{"compound": "YScO3", "space_group": "P63cm", "method": "r2SCAN", "number of electrons in occupied 4d states per Y atom": 1.2, "DOS-weighted average of E − E_VBM over occupied Y 4d states [eV]": -2.15, "number of electrons in occupied 3d states per Sc atom": 1.2, "DOS-weighted average of E − E_VBM over occupied Sc 3d states [eV]": -2.54, "number of electrons in occupied 2p states per O atom": 5.0, "DOS-weighted average of E − E_VBM over occupied O 2p states [eV]": -1.78}
{"compound": "Fr2TlYBr6", "space_group": "Fm-3m", "method": "r2SCAN+rVV10", "E above hull [meV atom⁻¹]": 27, "theoretical density [g/cm^3]": 4.95, "energy of formation including the spin-orbit interaction [eV/atom]": -1.852}
{"compound": "stannite Cu2HgSnS4", "method": "r2SCAN", "DOS at the Fermi level (SOC included) [per eV per atom]": 0.002}
{"compound": "Hf3Pt2SSe9", "space_group": "P3m1", "method": "rVV10", "elastic stiffness c44 [GPa]": 12.96, "ν_VRH": 0.242}
{"compound": "AgIn2AsTe2", "space_group": "I-4m2", "method": "r2SCAN", "modulus of elasticity in shear [GPa]": 17, "E-modulus [GPa]": 46}
{"compound": "SrTiO3", "space_group": "I4/mcm", "system": "Cr_i diffusion, tetragonal, 2+ charge state, unpaired electrons: 4", "method": "r2SCAN", "remark": "The search reached its limit of time before it had tried every likely hop, so a lower path is likelier than usual; The lowest form's or the saddle's largest moves, in the smaller cell and then in HSE06, add up to over 0.8 Å, so HSE06's value is less sure", "3D migration barrier [eV]": 1.55}
{"compound": "pyrite FeS2", "space_group": "Pa-3", "measured": "shear modulus 125.8 GPa (pyrite), Young's modulus 286.8 GPa (pyrite, 298 K, average value), Poisson's ratio 0.16 (pyrite, isotropic mean value for mineral), C11 360.9 GPa (pyrite, single crystal, approximate, bending and torsion), C12 31 GPa (pyrite, single crystal, 298 K)", "method": "r2SCAN+D4", "effective isotropic shear modulus μ [GPa]": 149, "Young's modulus (isotropic average) [GPa]": 342, "isotropic transverse contraction ratio": 0.146, "elastic stiffness c11 [GPa]": 421, "elastic stiffness c12 [GPa]": 31.0, "elastic stiffness c13 [GPa]": 31.0}
{"compound": "VF4", "space_group": "P21/c", "system": "spins ferromagnetic", "method": "r2SCAN", "magnetization M [μ_B/atom]": 0.2}
{"compound": "Y2FeSbO7", "space_group": "Imma", "method": "r2SCAN+U", "bulk modulus K [GPa]": 188}
{"compound": "Mn2CoIr9", "space_group": "P4/mmm", "method": "r2SCAN", "DOS at the Fermi level (SOC included) [per eV per atom]": 0.81, "spin-orbit-corrected cohesive energy E_coh [eV/atom]": 5.87}
{"compound": "AgAuHg", "space_group": "P3m1", "method": "r2SCAN+rVV10, from the Fermi surface", "average plasma frequency ω_p [eV]": 7.66}
{"compound": "MgHfZn3", "space_group": "Cmcm", "method": "r2SCAN", "L* (CIELAB colour)": 81, "CIELAB red-green coordinate a*": 2, "CIE 1976 b* coordinate": -2, "chroma (C*_ab)": 3}